Calculated properties

- Br9Cs3NaPu2 (space group P-3m1, No. 164): r2SCAN+U calculated band gap of the insulating spin channel 5.02 eV
- LuCu6O8Br (space group Fm-3m): r²SCAN calculated band gap of the insulating spin channel 0.27 eV